Simulation summary

formula, space group, theory, energy of formation [eV per atom]
tetragonal Ba2PdPt3Sb4, P-4m2, r²SCAN, -0.90
orthorhombic Co3C2, Immm, r²SCAN, 0.42
C13H17N5OS2Zn, P-1, r2SCAN+rVV10, -0.13
tetragonal Sc5NiPt4, P4/mmm, r²SCAN, -1.14